crystal & symmetry & theory & result \\
\hline
Al2BeAg4Si3O12 & P-42c & HSE & volume of the unit cell 744.5 Å³; number of formula units Z 2 \\
Cu2BaS2 & I4/mmm & GGA-PBEsol & volume of the unit cell (10 atoms) 182.7 Å³ \\
AlHgSiSb3 & P3m1 & r²SCAN+rVV10 & volume of the unit cell 351.1 Å³; number of atoms in the cell 12 \\
OsTiBiO6 & Pna21 & HSE & volume of the unit cell (36 atoms) 434.5 Å³; volume per atom 12.07 Å³ \\
Sr2YTaO6 & P21/c & r²SCANh & volume of the unit cell (Z = 2) 280.2 Å³ \\
Zr3TaNi2 & Fmm2 & r²SCAN+rVV10 & volume of the unit cell (Z = 4) 414.4 Å³ \\
Hf3Si3N8 & R3 & PET-OMAD-S (machine-learned potential) & volume of the unit cell (hexagonal axes, Z = 3) 485.4 Å³ \\
Ga5Ni3GeSe12 & Cm & r²SCAN+rVV10 & volume of the unit cell 952.1 Å³; number of atoms in the cell 42 \\
(NH4)2CuCl4·2H2O & P42/mnm & r²SCAN+rVV10 & volume of the unit cell (Z = 2) 432.6 Å³ \\
SnPdCuAg & Pmn21 & GGA-PBEsol & volume of the unit cell (Z = 2) 127.1 Å³ \\
zinc-blende SiGe & F-43m & SOGGA11 & volume of the unit cell 169.8 Å³; number of atoms in the cell 8 \\
CdRbBr3 & Pm-3m & rSCAN & volume of the unit cell (Z = 1) 167.2 Å³ \\